Calculated properties

DFT (r2SCAN) gives KGdCu8Mg2Si4Te4Se12 [Pm, #6] a volume of the unit cell of 756.5 Å³ and a number of formula units Z of 1.